Computed values

According to r²SCAN+U, Fr2LiMnO4 [Cmc2_1] has a distance between the nearest manganese and oxygen atoms of 1.69 Å, a distance between the nearest lithium and oxygen atoms of 1.95 Å and a distance between the nearest francium and oxygen atoms of 3.12 Å.

According to hybrid DFT (HSE06), a selenium–tungsten divacancy (V(Se)–V(W)) in 2H-WSe2 (remark: v_Se–v_W(-3) may not be converged) has a total magnetic moment in charge state -3 of 1 μ_B.

According to DFT-PBEsol, TaVTi4Ga2 [I4/mmm] (+2% (001) biaxial strain, out-of-plane dimension fixed) (remark: without LO-TO splitting) has a maximum zone-center phonon frequency (no LO-TO splitting) of 267 cm⁻¹.

According to DFT (r2SCAN), Ag2InSn2 [P-1] has a theoretical E_gap with SO coupling of 0.00 eV.